r2SCAN gives HNiOCl(010) (R3m) (9.7 Å thick film) (remark: doubtful: the result may have an error that comes from the set-up or the analysis) a maximum local spin moment of 1.657 Bohr magnetons.
r2SCAN predicts that Rb$_2$CuNiCl$_6$ (P$\bar{3}$m1) ((0001)-plane biaxial strain: -1%) has a maximum local spin moment of 1.576 Bohr magnetons, a total energy per atom referenced to zero strain of 0.895 meV/atom and an average in-plane stress (tensile positive) of -0.519 GPa.
rVV10 predicts that CuSnO2 (C2/m) has a maximum local spin moment of 0.520 Bohr magnetons.
HSE06 predicts that FePdSe$_4$ (C2/m) (all spins aligned parallel) has a maximum local spin moment of 2.723 Bohr magnetons.
MVS gives MgMn$_2$SnO$_6$ (R3) a maximum local spin moment of 4.244 Bohr magnetons.
r2SCAN predicts that substitutional vanadium on the Ta site (site 1 of 2) in ordered TaW$_{0.5}$Mo$_{0.5}$S$_4$ (P3m1) (1/6 substitution) has a maximum local spin moment of 1.470 Bohr magnetons.
PBEsol predicts that wolframite-type MnMoO4 (P2/c) (-2.25% biaxial strain in the (001) plane, other dimensions held) has a maximum local spin moment of 3.991 Bohr magnetons, a total energy per atom referenced to zero strain of 10.38 meV/atom and an average in-plane stress (tensile positive) of -6.621 GPa.
PBEsol predicts that MnHgC$_4$N$_4$Se$_4$ (P1) (remark: doubtful: it relaxed to a cell whose proportions differ from the given one's by over 8%) has a maximum local spin moment of 3.852 Bohr magnetons.
PBEsol predicts that Li3CeBi2 (P-3m1) (-0.75% biaxial strain in the (10-10) plane) has a maximum local spin moment of 0.939 Bohr magnetons, a total energy per atom referenced to zero strain of 0.687 meV/atom and an average in-plane stress (tensile positive) of -0.639 GPa.
LC-ωPBE gives ZnMn$_2$SnO$_6$ (R3) (ferromagnetic order) a maximum local spin moment of 4.278 Bohr magnetons.